Calculated properties

According to r²SCAN, rhombohedral Ca$_4$PtO$_6$ (R$\bar{3}$c, No. 167) (600 K) has a median free path (heat carriers) of 6.4 nm, a median speed (heat carriers) of 3.1 km/s and a median lifetime (heat carriers) of 1.7 ps. At the r²SCAN level, hexagonal Ce$_3$BeCrS$_7$ (P6$_3$, No. 173) (300 K) shows a median free path (heat carriers) of 46 nm, a median speed (heat carriers) of 2.4 km/s and a median lifetime (heat carriers) of 18 ps. At the r2SCAN+rVV10 level, MgIn2S4 (I-42m) (at 300 K) shows a median free path (heat carriers) of 73 nm, a median speed (heat carriers) of 2.2 km/s and a median lifetime (heat carriers) of 26 ps. At the r²SCAN level, orthorhombic GaTaO$_4$ (Cmmm, No. 65) (300 K) shows a median free path (heat carriers) of 25 nm, a median speed (heat carriers) of 3.7 km/s and a median lifetime (heat carriers) of 6.1 ps. According to r²SCAN, trigonal Ac$_2$O$_2$Se (P$\bar{3}$m1, No. 164) (300 K) has a median free path (heat carriers) of 53 nm, a median speed (heat carriers) of 2.0 km/s and a median lifetime (heat carriers) of 26 ps. According to r²SCAN, orthorhombic Lu(SeO$_3$)Cl (Pnma, No. 62) (300 K) has a median free path (heat carriers) of 22 nm, a median speed (heat carriers) of 2.1 km/s and a median lifetime (heat carriers) of 7.5 ps. At the r2SCAN+U level, MgZnV4O10 (Amm2) (at 300 K) shows a median free path (heat carriers) of 21 nm, a median speed (heat carriers) of 3.2 km/s and a median lifetime (heat carriers) of 5.6 ps. At the r2SCAN+rVV10 level, monoclinic FeNbS$_5$ (P2$_1$/m, No. 11) (300 K) shows a median free path (heat carriers) of 31 nm, a median speed (heat carriers) of 2.3 km/s and a median lifetime (heat carriers) of 12 ps. At the r2SCAN+rVV10 level, trigonal Gd$_2$GeCl$_2$ (P$\bar{3}$m1, No. 164) (600 K) shows a median free path (heat carriers) of 17 nm, a median speed (heat carriers) of 2.0 km/s and a median lifetime (heat carriers) of 8.0 ps. At the r2SCAN+rVV10 level, Ga5As3Se3 (Pmm2) (at 600 K) shows a median free path (heat carriers) of 39 nm, a median speed (heat carriers) of 2.1 km/s and a median lifetime (heat carriers) of 20 ps. At the r²SCAN level, ZnMnAl4Se8 (C2) (at 600 K) shows a median free path (heat carriers) of 51 nm, a median speed (heat carriers) of 2.3 km/s and a median lifetime (heat carriers) of 20 ps. According to r2SCAN+rVV10, tetragonal Ag$_2$GaAlTe$_4$ (I$\bar{4}$, No. 82) (300 K) has a median free path (heat carriers) of 54 nm, a median speed (heat carriers) of 1.6 km/s and a median lifetime (heat carriers) of 32 ps. According to r2SCAN+rVV10, rhombohedral SrMgSe$_2$ (R$\bar{3}$m, No. 166) (300 K) has a median free path (heat carriers) of 11 nm, a median speed (heat carriers) of 2.2 km/s and a median lifetime (heat carriers) of 5.2 ps. At the r²SCAN level, rhombohedral ScAlO$_3$ (R$\bar{3}$, No. 148) (600 K) shows a median free path (heat carriers) of 17 nm, a median speed (heat carriers) of 5.1 km/s and a median lifetime (heat carriers) of 3.1 ps. According to r2SCAN+rVV10, rock salt BaSe (Fm$\bar{3}$m, No. 225) (300 K) has a median free path (heat carriers) of 41 nm, a median speed (heat carriers) of 1.8 km/s and a median lifetime (heat carriers) of 20 ps. According to r²SCAN, orthorhombic Cu$_2$(OH)$_3$Cl (Pnma, No. 62) (300 K) has a median free path (heat carriers) of 29 nm, a median speed (heat carriers) of 2.7 km/s and a median lifetime (heat carriers) of 8.2 ps.